First-principles data

We ran BSE on r²SCAN on ZnAlF₅·2H₂O in Imma, orthorhombic and found that its linear dichroism at the F 1s absorption edge is 0.59 Mb and its Bethe-Salpeter exciton binding energy Eb of the first F 1s absorption peak is 0.5 eV.